[DFT (PBEsol)] BaMnP [P4/nmm]: volume of the conventional unit cell = 144.7 Å³, number of atoms in the cell = 6
[DFT (r2SCAN)] AlYO₃ [P2₁/m]: conventional cell volume (10 atoms) = 137.6 Å³
[DFT (PBE)] MgO [F-43m]: volume of the conventional unit cell (8 atoms) = 98.13 Å³, volume per atom = 12.27 Å³
[GFN1-xTB (tight binding)] AlGaP₂ [P4̄m2]: conventional cell volume (4 atoms) = 87.70 Å³